Simulation summary

Ga<sub>3</sub>AlPAs<sub>3</sub> in Pmm2 was studied in PBEsol+D3, where its unit cell volume (8 atoms) equals 177.2 Å³. Within r2SCAN+rVV10, XeF<sub>2</sub> in I4/mmm is found to have a unit cell volume (6 atoms) of 120.9 Å³. Pb<sub>3</sub>BrF<sub>5</sub> in R3m was studied in r2SCAN, where its unit cell volume (hexagonal axes, 27 atoms) equals 513.0 Å³ and its volume per atom equals 19.00 Å³. LuHAt<sub>2</sub> in P6<sub>3</sub>/mmc was studied in HSE06+D3, where its unit cell volume (8 atoms) equals 222.8 Å³ and its volume per atom equals 27.85 Å³. Within LDA, the thorium palladium silicide ThPd<sub>2</sub>Si<sub>2</sub> in I4/mmm is found to have a unit cell volume of 171.1 Å³ and a number of atoms in the cell of 10. Within r2SCAN, intermetallic V<sub>5</sub>Ta<sub>3</sub> in P4/mmm is found to have a unit cell volume (Z = 1) of 121.2 Å³. ZrNb2N in P4/nmm was studied in HSE12s, where its unit cell volume equals 121.5 Å³ and its number of atoms in the cell equals 8. Within MS-PBEl, L12 HfPt3 in Pm-3m is found to have a unit cell volume (Z = 1) of 62.98 Å³. Within PBEsol, the strontium hafnium vanadium oxide SrHfV<sub>2</sub>O<sub>8</sub> in C2/m is found to have a unit cell volume of 365.9 Å³ and a number of formula units Z of 2. Within HSE06, the calcium aluminum arsenide CaAl<sub>2</sub>As<sub>2</sub> in R-3m is found to have a unit cell volume (hexagonal axes, Z = 3) of 349.2 Å³. Sr2HfBiO6 in P2_1/c was studied in r2SCAN+rVV10, where its unit cell volume equals 289.0 Å³, its number of atoms in the cell equals 20 and its volume per atom equals 14.45 Å³. Pt3AuSn8 in R-3 was studied in CHGNet 0.3.0 (machine-learned potential), where its unit cell volume (hexagonal axes, 36 atoms) equals 862.9 Å³ and its volume per atom equals 23.97 Å³. Within r2SCAN, the magnesium manganese phosphide MgMnP in P4/nmm is found to have a unit cell volume (Z = 2) of 92.64 Å³ and a volume per atom of 15.44 Å³. MgCdZnTeSe2 in C2 was studied in r2SCAN, where its unit cell volume equals 669.4 Å³ and its number of atoms in the cell equals 24. the lutetium indium gallium oxide LuIn<sub>2</sub>GaO<sub>6</sub> in R3 was studied in SevenNet-l3i5 (machine-learned potential), where its unit cell volume (hexagonal axes, 30 atoms) equals 375.2 Å³. NbSi<sub>2</sub>C<sub>3</sub> in Imm2 was studied in BEEF-vdW, where its unit cell volume equals 140.0 Å³ and its number of atoms in the cell equals 12. Ca<sub>6</sub>ZrSe<sub>2</sub>S<sub>6</sub> in Fm-3m was studied in HISS+SOC, where its unit cell volume (Z = 4) equals 1505 Å³ and its volume per atom equals 25.08 Å³. Within vdW-DF-cx, CdI2-type SiS<sub>2</sub> in P-3m1 is found to have a unit cell volume of 54.15 Å³ and a number of formula units Z of 1. Within r2SCAN+SOC, intermetallic Ta<sub>5</sub>Ru in Cmmm is found to have a unit cell volume (Z = 2) of 205.4 Å³. Within LDA, CsO<sub>3</sub>I in R3m is found to have a unit cell volume (hexagonal axes, Z = 3) of 261.6 Å³. Within SevenNet-l3i5 (machine-learned potential), SnGeSi<sub>2</sub>O<sub>8</sub> in Pm is found to have a unit cell volume of 113.8 Å³ and a number of atoms in the cell of 12. the ytterbium platinum silicide YbPt<sub>2</sub>Si<sub>2</sub> in I4/mmm was studied in N12, where its unit cell volume equals 165.0 Å³, its number of formula units Z equals 2 and its volume per atom equals 16.50 Å³. B2 AuMg in Pm-3m was studied in PET-OMat-S (machine-learned potential), where its unit cell volume (2 atoms) equals 36.09 Å³. Within PBEsol, intermetallic Nb<sub>3</sub>Ru<sub>6</sub>Ti<sub>2</sub>Al in Immm is found to have a unit cell volume (24 atoms) of 351.9 Å³.